orthorhombic Ba₂Ga₃Sn (space group Pmm2) was studied in PBEsol, where its lowest optical phonon at the zone centre (negative if imaginary) equals 33.00 cm⁻¹.
monoclinic InGaAl₂N₃Sb (space group Pm) was studied in HSE06, where its lowest optical phonon at the zone centre (negative if imaginary) equals -25.63 cm⁻¹.
tetragonal ScAl₂Si (space group I4/mmm) was studied in PBEsol, where its lowest optical phonon at the zone centre (negative if imaginary) equals 107.8 cm⁻¹, its resistivity from phonons at 300 K (in the basal plane) equals 9.565 μΩ cm, its resistivity from phonons at 300 K (along c) equals 10.14 μΩ cm, its electron-phonon coupling constant λ equals 0.278 and its electrons' mean free path at 300 K equals 15.62 nm.
alpha-lithium nitride (+1% biaxial strain in the (0001) plane) was studied in PBEsol (remark: doubtful: two programs disagree under PBEsol), where its lowest optical phonon at the zone centre (negative if imaginary) equals -63.99 cm⁻¹.
cubic HfRu₄Pt (space group F-43m) (on the lattice of HfCo4Pt) was studied in SevenNet-l3i5 (machine-learned potential), where its lowest optical phonon at the zone centre (negative if imaginary) equals -36.60 cm⁻¹.
Within HSE06, orthorhombic Y₅AlN₆ (space group Cmmm) (on the lattice of Sc5AlN6) is found to have a lowest optical phonon at the zone centre (negative if imaginary) of -274.4 cm⁻¹.
orthorhombic KLi₂F₃ (space group Immm) (+1.6% biaxial strain in the (010) plane, other dimensions held) was studied in r2SCAN, where its lowest optical phonon at the zone centre (negative if imaginary) equals 125.2 cm⁻¹.
Within PBEsol, orthorhombic Tl₃VO₄ (thallium(I) orthovanadate) (space group Imm2) (+1.5% uniaxial strain along [100], other dimensions held) is found to have a lowest optical phonon at the zone centre (negative if imaginary) of 20.54 cm⁻¹, a mean electronic relative permittivity of 5.728 and a long-wavelength refractive index (mean over directions) of 2.393.
Ag2Zn2AlGaTe6 (space group P1) (at 3 GPa) was studied in r2SCAN, where its lowest optical phonon at the zone centre (negative if imaginary) equals 27.59 cm⁻¹.
Within HSE06, tetragonal HfWCu (space group P4/nmm) is found to have a lowest optical phonon at the zone centre (negative if imaginary) of 75.24 cm⁻¹.
hexagonal Mg₃Ir₂PdIn₃ (space group P-62m) was studied in PBEsol, where its lowest optical phonon at the zone centre (negative if imaginary) equals 72.26 cm⁻¹.
Within PBEsol, Ta2WRh (space group Fm-3m) is found to have a lowest optical phonon at the zone centre (negative if imaginary) of 148.0 cm⁻¹.
Within HSE06+D3, HfW2O8 (space group P-3m1) (-0.8% biaxial strain in the (0001) plane) is found to have a lowest optical phonon at the zone centre (negative if imaginary) of 38.88 cm⁻¹.
Within r2SCAN, monoclinic LuScAu₂O₆ (space group P2/m) (on the lattice of ScGaAu2O6) is found to have a lowest optical phonon at the zone centre (negative if imaginary) of -61.97 cm⁻¹.
Within SevenNet-0 (machine-learned potential), monoclinic InAl₃AsSb₃ (space group Cm) (+3% biaxial strain in the (001) plane) is found to have a lowest optical phonon at the zone centre (negative if imaginary) of 49.36 cm⁻¹.
Within PET-OMat-S (machine-learned potential), orthorhombic Ti₄ZnCoN₂ (space group Amm2) (-2.4% biaxial strain in the (010) plane) is found to have a lowest optical phonon at the zone centre (negative if imaginary) of 38.21 cm⁻¹.
orthorhombic TeSe₃O₈ (space group Ama2) (-3% uniaxial strain along [010], other dimensions held) was studied in rVV10, where its lowest optical phonon at the zone centre (negative if imaginary) equals -34.37 cm⁻¹.
Within PBEsol, orthorhombic SrAgSn (space group Imm2) is found to have a lowest optical phonon at the zone centre (negative if imaginary) of 51.06 cm⁻¹, an electron-phonon coupling constant λ of 0.330 and an electrons' mean free path at 300 K of 8.904 nm.
zinc-blende magnesium selenide (-1.5% biaxial strain in the (001) plane) was studied in PBEsol, where its lowest optical phonon at the zone centre (negative if imaginary) equals 270.9 cm⁻¹, its mean electronic relative permittivity equals 4.767, its long-wavelength refractive index (mean over directions) equals 2.183 and its birefringence (extraordinary less ordinary index) equals 0.005. In experiments on unstrained MgSe (phase not stated), the refractive index is 2.42 (at 589 nm). In experiments on unstrained MgSe (rock-salt, Fm-3m), the electronic permittivity is 5.95.
Within PBEsol, trigonal In₂AlP₂Sb (space group P-3m1) is found to have a lowest optical phonon at the zone centre (negative if imaginary) of 67.20 cm⁻¹.
Within r2SCAN, trigonal AcCuSO₆ (space group P312) is found to have a lowest optical phonon at the zone centre (negative if imaginary) of 110.1 cm⁻¹.
Within SevenNet-0 (machine-learned potential), tetragonal Y₆Al₂CN (space group P4/mmm) is found to have a lowest optical phonon at the zone centre (negative if imaginary) of 49.89 cm⁻¹.
rhombohedral NaLi₂Sb (space group R3m) was studied in SG4, where its lowest optical phonon at the zone centre (negative if imaginary) equals 108.1 cm⁻¹.
tetragonal LaTiPt₂Zn (space group I-4m2) was studied in HSE06, where its lowest optical phonon at the zone centre (negative if imaginary) equals 78.48 cm⁻¹.
rhombohedral MgIn₂HfO₆ (space group R3) was studied in PBEsol, where its lowest optical phonon at the zone centre (negative if imaginary) equals 119.2 cm⁻¹, its mean electronic relative permittivity equals 4.504, its long-wavelength refractive index (mean over directions) equals 2.122 and its birefringence (extraordinary less ordinary index) equals -0.068.
Sr2Au2PAs (space group P-6m2) was studied in r2SCAN, where its lowest optical phonon at the zone centre (negative if imaginary) equals 54.14 cm⁻¹.
Within SevenNet-l3i5 (machine-learned potential), rhombohedral Ga₃Al₂N₂As₃ (space group R3m) (on the lattice of Ga3Al2N2P3) is found to have a lowest optical phonon at the zone centre (negative if imaginary) of 30.55 cm⁻¹.
Within PET-OMat-S (machine-learned potential), cubic Sc₃FeO (space group Pm-3m) (-1.5% biaxial strain in the (111) plane) is found to have a lowest optical phonon at the zone centre (negative if imaginary) of 132.8 cm⁻¹.
trigonal CsMgSbBr₆ (space group P312) was studied in HSE06, where its lowest optical phonon at the zone centre (negative if imaginary) equals 26.98 cm⁻¹.
Within GFN1-xTB (tight binding), B1 vanadium carbide (+2.25% shear strain between [110] and [001]) is found to have a lowest optical phonon at the zone centre (negative if imaginary) of 424.3 cm⁻¹.
Within PBEsol, Sc3PtRh2Ga3 (space group P-62m) is found to have a lowest optical phonon at the zone centre (negative if imaginary) of 80.15 cm⁻¹.
Within Stillinger-Weber (force field), rhombohedral Hg₂Zn₃SSe₄ (space group R3m) is found to have a lowest optical phonon at the zone centre (negative if imaginary) of 30.62 cm⁻¹.